According to r²SCAN, La2Cu5Ga in #63 has a plasma frequency of 3.22 eV, a root-mean-square Fermi velocity of 3.39 ×10⁵ m/s, a ρ·λ of 17.2 ×10⁻¹⁶ Ω m², a lowest plasma frequency ωp of 2.50 eV, a maximum plasma frequency of 3.87 eV and a ρλ product along the best axis of 12.5 ×10⁻¹⁶ Ω m².

At the r²SCAN level, Mn8Ge in #63 shows an energy relative to competing phases of 30 meV atom⁻¹ and a density of states at the Fermi level of 0.46 per eV per atom.

At the HSE06 level, Cu2SnTe3 in Cmc21 (+2% biaxial strain in the (001) plane, other dimensions held) (remark: doubtful) shows a computed smallest direct gap of 0.442 eV.

According to r²SCAN, Hf6NbSn2 in #189 has a volume of 22.0 Å^3/atom.

At the r2SCAN+rVV10 level, K2CaMgP2 in #72 shows an absolute value of eQV_zz/h at the calcium nucleus of 2.81 MHz, a highest-frequency Ca NQR line of 0.591 MHz, an EFG tensor eigenvalue Vzz for Mg of 0.68 ×10²¹ V/m², a Mg quadrupolar asymmetry parameter ηQ of 0.17, an absolute value of eQV_zz/h at the magnesium nucleus of 3.29 MHz and a highest-frequency Mg NQR line of 0.981 MHz.

At the BEEF-vdW, on RPBE's structures level, the (101) surface plane of Ti2Si in #140 shows an energy of adsorption Ead of hydrogen at the BEEF-vdW level of -0.99 eV, an energy of adsorption Ead of sulfur at the BEEF-vdW level of -3.42 eV and a ΔE_H* − ΔE_S* from BEEF-vdW of 2.43 eV.

At the r²SCAN level, Ag4Al5 in #12 shows an absorptive part of the interband relative permittivity at 0.5 eV of 162, an absorptive part of the interband relative permittivity at 0.75 eV of 96, an absorptive part of the interband relative permittivity at 1 eV of 59, an absorptive part of the interband relative permittivity at 1.25 eV of 37, an absorptive part of the interband relative permittivity at 1.5 eV of 26 and an absorptive part of the interband relative permittivity at 2 eV of 16.

At the AM05 level, PbCdSn2Te4 in #74 (remark: doubtful: it includes the strain energy of another functional's geometry) shows an E_f of -0.29 eV per atom.

At the HSE06 level, Cu2MgAlSe4 in #121 shows a largest unsigned sphere-projected magnetic moment among copper sites of 0.20 μ_B.

At the HSE06+D3(BJ) level, a P_Se center in TeOSe in #11 (sublattice concentration 1/8) shows a computed HOMO-LUMO gap of 0.999 eV, a cell spin magnetic moment of 1 μ_B and a max. atomic spin moment ms of 0.530 μ_B.

According to r²SCAN, Nb2Ni2Ir in P4/mbm has a DOS at the Fermi level (SOC included) of 0.39 per eV per atom and a binding energy per atom relative to free atoms (SOC included) of 6.04 eV per atom.

According to r2SCAN+rVV10, PbHfS3 in #62 (600 K) has a median mean free path Λ of thermal energy carriers of 6.2 nm, a thermal-conductivity-weighted median phonon group velocity of 1.5 km/s and a median relaxation time τ of the heat carriers of 4.4 ps.

At the HSE06+BSE level, wurtzite-derived Mg2PN3 shows a ground-state direct-exciton binding energy of 0.586 eV and an index of refraction n at a wavelength of 589 nm accounting for electron-hole attraction of 2.121.

At the r2SCAN+rVV10 level, zirconium triselenide in #11 shows a pressure coefficient of the highest-frequency mode of -1.3 cm-1/GPa, a Grüneisen parameter of the highest-frequency mode of -0.14, a min. Grüneisen γ (modes ≥ 50 cm-1) of -0.15 and a K0 of 34 GPa.

At the r2SCAN+U level, NaCeMgBr6 in P-31c shows a Ce magnetic moment of 1.01 μ_B.

According to r²SCAN, Hf3Cu6Ga5 in Immm has a spectral width of the hyperbolic regime of 0.00 eV and an average interband ε₂ between 800 and 2500 nm of 39.

According to GGA-PBEsol, silver aluminium telluride in #115 has an average electron effective mass of 0.09 m_e.

According to r2SCAN+rVV10 with HSE06 band edges, rhombohedral RbPrSe2(10-11)/P-AuBr(001) (remark: 4f levels left out) has a VBO (film relative to the substrate) of 0.69 eV and a CBO (film relative to the substrate) of 0.70 eV.

At the LDA level, Au4CaSb2 in #166 shows an E_f of -0.32 eV per atom.

At the PBE0 level, Hf vacancy in monoclinic HfO2 in P21/c (remark: the host may rearrange around v_Hf(-1); v_Hf(-4) may not be converged) shows a (-/4-) thermodynamic transition level above the valence band edge of 2.47 eV.

According to r2SCAN+rVV10, hexagonal LaGa2(10-12) on top of tetragonal SrHBr(001) has a shortest distance across the interface of 3.32 angstrom and a dipole potential step across the interface of -0.19 eV.

According to r²SCAN, Ba3Hf2O7 in #139 (300 K) has a cubic anharmonicity of the forces at classical thermal amplitudes as a percentage of the harmonic term of 14, a % of heat-carrying phonon scattering from 4ph processes of 16 and a Wigner coherence term as a percentage of total κL of 9.

According to r²SCAN, Ba2MoO5 in #107 (remark: signs depend on the cell's orientation) has a r33^ion of 3.28 pm/V, a r51^ion of -1.73 pm/V and a r13^ion of 0.13 pm/V.

At the r2SCAN+rVV10 with HSE06 band edges level, a Cu_i center in trigonal selenium in #152 shows a zero-phonon line (ZPL) for hole capture at q = 0 of 0.81 eV, an E_rel (h⁺ capture at q = 0) of 0.53 eV, a mean energy of the phonons coupled to hole capture by a centre of charge 0 of 6 meV, a lower bound on the Huang–Rhys factor S for hole capture in charge state 0 of 81.5 and a classical hole capture barrier (q = 0) of 0.04 eV.